We ran r2SCAN on CrFeIr2 (Pmmm) and found that its ε2 at 0.5 eV excluding the intraband (Drude) term is 65, its ε2 at 0.75 eV excluding the intraband (Drude) term is 60, its ε2 at 1 eV excluding the intraband (Drude) term is 57, its ε2 at 1.25 eV excluding the intraband (Drude) term is 56, its ε2 at 1.5 eV excluding the intraband (Drude) term is 51 and its ε2 at 2 eV excluding the intraband (Drude) term is 40.

When Rb2Al2Sb2O7 (P-3m1) is calculated with r2SCAN, the 5p-projected electron count per Sb site in the occupied bands is 1.7, the VBM-referenced center of mass of the occupied Sb 5p partial DOS is -2.75 eV, the 2p-projected electron count per O site in the occupied bands is 5.2 and the VBM-referenced center of mass of the occupied O 2p partial DOS is -2.05 eV.

We ran HSE06 on ordered MgSe0.5S2.5 (C2/c) and found that its mean density of states in a window of roughly ±0.4 eV centred on EF is 0.228 states/eV per atom.

We ran r²SCAN+U on In2UBr6 (P21/c) and found that its valence-band effective DOS at 300 K is 4.2e+20 cm⁻³, its energy separation to the next valence band of the same spin is 0.00 eV and its energy separation between the spin-up and spin-down valence-band maxima is 0.04 eV.

When ScIr2CuB2 (Cmmm) is calculated with r2SCAN, the formation energy is -0.48 eV/atom.

We ran r²SCAN+rVV10 on Lu2MnSe4 (Fd-3m) and found that its K/μ is 2.81, its P-wave velocity VP is 3.76 km s⁻¹, its transverse elastic wave velocity vt is 1.85 km s⁻¹, its mean sound speed is 2.07 km s⁻¹, its TD is 208 K and its amorphous limit of the lattice thermal conductivity is 0.47 W/m·K.

We ran r²SCAN+U+rVV10 on Fr2MoBr6 (Fm-3m) and found that its mean atomic volume is 34.9 Å^3/atom.

When a sheet of HfSn4SSe9 (Cm) (1 layer) is calculated with HSE06+D3, the cleavage energy Ecl is 0.22 J/m².

We ran HSE12 on Rb2Te5 (C2/m) and found that its calculated direct gap Eg,dir is 1.572 eV.

We ran r2SCAN on BaSiO3 (P63/mmc) and found that its bulk modulus B0 is 108 GPa.

When Ca2IrAlO6 (C2/m) is calculated with HSE06, the magnetization M is 0.20 μ_B/atom.

When NaP2 (C2/m) (at 300 K) is calculated with r2SCAN, the lattice thermal conductivity κL is 3.2 W/m·K, the isotopically pure lattice thermal conductivity is 3.2 W/m·K, the lattice thermal conductivity κL for 100 nm grains is 2.7 W/m·K, the phonon thermal diffusivity is 1.9 mm²/s, the CV is 1.72 MJ/(m³ K) and the mode-heat-capacity-weighted average anharmonic linewidth as a percentage of frequency is 3.0.

When Li4HP5O15 (P-1) is calculated with r2SCAN, the formation energy relative to the convex hull is 0.0 meV per atom, the E_coh is 5.07 eV/atom and the ρ_calc is 2.71 g/cc.

We ran r²SCAN+rVV10 on La6ZnSb2 (P-62m) and found that its resistivity × MFP, worst axis is 64.5 ×10⁻¹⁶ Ω m² and its spin polarization P of the electric current is 59 %.

We ran r²SCAN + spin-orbit coupling on electrons in Bi2MgF12 (P-1) and found that its S (600 K, doping 1e+18 cm⁻³) is -581 μV K⁻¹, its S (600 K, doping 1e+19 cm⁻³) is -383 μV K⁻¹, its S (600 K, doping 1e+20 cm⁻³) is -196 μV K⁻¹ and its S (600 K, doping 1e+21 cm⁻³) is -56 μV K⁻¹.

We ran r²SCAN shifted to the HSE06 gap on RbTmMo2O8 (C2/c) (remark: 4f levels left out) and found that its energy at which direct absorption first reaches 1 per micrometre is 4.72 eV, its calculated optical absorption onset relative to Eg is 0.16 eV, its energy at which direct absorption first reaches 10 per micrometre is 4.87 eV, its absorption coefficient at 589 nm from direct transitions is 0.00 per μm and its ideal solar cell efficiency η (thickness L = 0.5 μm, direct absorption) is 0.0 %.

We ran r2SCAN on Na4Ga3Ge3O12Cl (P-43n) and found that its ω_max is 876 cm-1, its mean phonon frequency is 358 cm-1, its first-moment Debye temperature is 687 K, its largest phonon band gap is 169 cm-1, its vibrational energy at 0 K is 66.6 meV per atom and its cv at 298 K is 0.585 J g⁻¹ K⁻¹.

We ran r²SCAN+rVV10 on Ba5Ag2N (Fmmm) and found that its average Ba Bader charge is 0.86 e, its average Ag Bader charge is -1.23 e and its average N Bader charge is -1.84 e.

We ran r2SCAN on Sr13Al6Si8O (C2/m) and found that its 11 component of the elastic stiffness tensor in Voigt notation is 84.3 GPa, its 12 component of the elastic stiffness tensor in Voigt notation is 23.3 GPa, its 13 component of the elastic stiffness tensor in Voigt notation is 26.1 GPa, its 22 component of the elastic stiffness tensor in Voigt notation is 84.2 GPa, its 23 component of the elastic stiffness tensor in Voigt notation is 21.1 GPa and its 33 component of the elastic stiffness tensor in Voigt notation is 90.0 GPa.

When LaMgCu2 (Pmmn) is calculated with r2SCAN, the CIELAB lightness L* is 80, the color coordinate a* is -5, the b* (CIELAB color) is 8 and the chroma (C*ab) is 9.

We ran r2SCAN on ZrTi2NbN4 (P2/m) and found that its electric field gradient Vzz at Zr is -1.99 ×10²¹ V/m², its (Vxx − Vyy)/Vzz at the Zr site is 0.28, its Zr NQCC (absolute value) is 8.45 MHz, its max. NQR freq. (Zr) is 2.50 MHz, its electric field gradient Vzz at Nb is 1.08 ×10²¹ V/m² and its (Vxx − Vyy)/Vzz at the Nb site is 0.77.

When FeNi3S4 (P-43m) is calculated with PBEsol, the lattice parameter a is 5.038 Å, the ρ_calc is 4.677 g/cc, the mean nearest-neighbor separation is 2.162 Å, the shortest Fe nearest-neighbour distance is 2.155 Å and the maximum distance from Fe to its first-shell neighbors is 2.155 Å.

When Sc6Ga2N (Fm-3m) (biaxially strained by +0.5% in the (001) plane) is calculated with PBEsol, the mean atomic volume is 18.3 Å^3/atom.

We ran r²SCAN+rVV10 on a film of hexagonal Ti(0001) on trigonal Mg4Ta2O9(0001) and found that its minimum distance across the interface d_min is 2.03 Å and its interface dipole Δ is 3.75 eV.